Simulation summary

crystal; symmetry; functional; result
Co₂CuGe₂; Pmma, #51; r²SCAN; "unit cell volume 125.7 Å³; number of formula units Z 2"
K₄Ti₂(PO₄)F₉; P2₁/c, #14; r²SCAN; "unit cell volume 1229 Å³; number of formula units Z 4; volume per atom 15.36 Å³"
Rb₂HgTe; Fm3̄m, #225; r²SCAN; cell volume (Z = 4) 640.6 Å³
In₃CuAl₃Ge₂; P6̄2m, #189; HSE; "conventional cell volume 175.5 Å³; number of formula units Z 1"
Mg₃Sr; Fm3̄m, #225; vdW-DF-cx; unit cell volume (16 atoms) 443.6 Å³
K₂PdO₂; Immm, #71; B3PW91; conventional cell volume (10 atoms) 165.2 Å³
AgNiGaAl; P4mm, #99; MS0; "cell volume 55.36 Å³; number of formula units Z 1; volume per atom 13.84 Å³"
Ga₄In; C2/m, #12; GGA-PBEsol; "unit cell volume 206.5 Å³; number of formula units Z 2; volume per atom 20.65 Å³"